{"formula": "MoVS₄", "sg": "P-6m2", "xc": "HSE", "theoretical band gap [eV]": 0.2}